{"compound": "Ag2AsBaSn", "space_group": "I4mm, tetragonal", "method": "r²SCAN+rVV10", "cell volume [Å³]": 248.2, "number of formula units Z": 2, "volume per atom [Å³]": 24.82}
{"compound": "FeNiSe2", "space_group": "P-4m2, tetragonal", "method": "rev-vdW-DF2", "remark": "not the ground state", "cell volume [Å³]": 71.77, "number of atoms in the cell": 4}
{"compound": "BaCo2Al9", "space_group": "P6/mmm", "method": "r²SCAN", "cell volume [Å³]": 212.4, "number of formula units Z": 1}
{"compound": "In5P3Bi2", "space_group": "I-4m2", "method": "PBEsol", "cell volume (Z = 2) [Å³]": 598.1, "volume per atom [Å³]": 29.90}
{"compound": "cubic PbZrO3", "space_group": "Pm-3m", "method": "r²SCANh", "cell volume [Å³]": 71.45, "number of formula units Z": 1}
{"compound": "indium (In)", "space_group": "R-3m, rhombohedral", "method": "PBEsol", "cell volume (hexagonal axes) [Å³]": 1156, "number of atoms in the cell": 36, "volume per atom [Å³]": 32.12}
{"compound": "AgLaMg4", "space_group": "P4/mmm, tetragonal", "method": "MACE-MPA-0 (machine-learned potential)", "cell volume [Å³]": 145.3, "number of formula units Z": 1}
{"compound": "TiAl", "space_group": "P-3m1", "method": "PBE", "cell volume [Å³]": 67.63, "number of formula units Z": 2}
{"compound": "Fe3I4Te", "space_group": "P2_13, cubic", "method": "r²SCAN+U+rVV10", "cell volume [Å³]": 1151, "number of atoms in the cell": 32}
{"compound": "Au4Ge3Sc4Sn", "space_group": "P-43m, cubic", "method": "r²SCAN", "cell volume [Å³]": 249.5, "number of formula units Z": 1}
{"compound": "KOH", "space_group": "P21/c", "method": "optB86b-vdW", "cell volume [Å³]": 161.9, "number of atoms in the cell": 12, "volume per atom [Å³]": 13.49}
{"compound": "Cu24O32PdSr7", "space_group": "Cmm2, orthorhombic", "method": "r²SCAN+U", "cell volume [Å³]": 1690, "number of atoms in the cell": 128}
{"compound": "Al3As4In", "space_group": "Amm2, orthorhombic", "method": "PBEsol", "cell volume [Å³]": 386.2, "number of formula units Z": 2}
{"compound": "neodymium oxyfluoride (NdOF)", "space_group": "Pnma, orthorhombic", "method": "r²SCAN+rVV10", "cell volume [Å³]": 176.8, "number of atoms in the cell": 12}
{"compound": "Ti3WZn2", "space_group": "P4/mmm, tetragonal", "method": "PBEsol", "cell volume [Å³]": 91.60, "number of atoms in the cell": 6}
{"compound": "zinc oxide (ZnO)", "space_group": "F-43m, cubic", "method": "r²SCAN", "cell volume (8 atoms) [Å³]": 94.40}
{"compound": "CdNa2SSe3Si", "space_group": "Cm, monoclinic", "method": "PBEsol", "cell volume (Z = 2) [Å³]": 361.0, "volume per atom [Å³]": 22.56}
{"compound": "C3Ge2SnTi4", "space_group": "P3m1, trigonal", "method": "PBE", "cell volume [Å³]": 169.4, "number of formula units Z": 1, "volume per atom [Å³]": 16.94}
{"compound": "CZr3", "space_group": "R-3c, rhombohedral", "method": "MACE-MPA-0 (machine-learned potential)", "cell volume (hexagonal axes) [Å³]": 452.7, "number of atoms in the cell": 24}
{"compound": "Ti2SiAsTe2", "space_group": "P-4m2", "method": "rVV10", "cell volume (Z = 1) [Å³]": 130.9}
{"compound": "ordered Na0.5Li0.5VS2", "space_group": "P-3m1, trigonal", "method": "PBEsol", "cell volume (8 atoms) [Å³]": 120.4, "volume per atom [Å³]": 15.05}
{"compound": "LaTaSi3", "space_group": "P63/mmc", "method": "r²SCAN", "cell volume (Z = 2) [Å³]": 193.9, "volume per atom [Å³]": 19.39}
{"compound": "La2Ni2O12PbRu2Sr", "space_group": "P1, triclinic", "method": "r²SCAN", "cell volume (Z = 1) [Å³]": 243.0}
{"compound": "GeNTi2", "space_group": "R-3m, rhombohedral", "method": "r²SCAN+D3(BJ)-ATM", "cell volume (hexagonal axes) [Å³]": 153.8, "number of atoms in the cell": 12}
{"compound": "FeMg5Y3", "space_group": "P-62m, hexagonal", "method": "SevenNet-l3i5 (machine-learned potential)", "remark": "not the ground state; doubtful: it relaxed to a cell whose proportions differ from the given one's by over 8%", "cell volume [Å³]": 217.0, "number of formula units Z": 1}
{"compound": "Al2NiPt", "space_group": "Cm, monoclinic", "method": "MACE-MPA-0 (machine-learned potential)", "cell volume (Z = 2) [Å³]": 109.7}
{"compound": "pyrochlore Lu2O7Zr2", "space_group": "Fd-3m, cubic", "method": "PBEsol", "cell volume [Å³]": 1108, "number of formula units Z": 8}
{"compound": "half-Heusler lithium zinc arsenide", "space_group": "F-43m, cubic", "method": "PET-OMat-S (machine-learned potential)", "cell volume (12 atoms) [Å³]": 212.1}
{"compound": "cubic strontium manganite", "method": "r²SCAN", "cell volume (Z = 1) [Å³]": 54.95}
{"compound": "LiNiSb", "space_group": "P6_3/mmc, hexagonal", "method": "PBEsol", "cell volume [Å³]": 202.8, "number of formula units Z": 4}
{"compound": "gamma′-GaNi3", "method": "r²SCAN", "cell volume (Z = 1) [Å³]": 44.32}
{"compound": "strontium fluoride (SrF2)", "space_group": "Pnnm, orthorhombic", "method": "PBEsol+D3(BJ)", "cell volume (Z = 2) [Å³]": 112.8}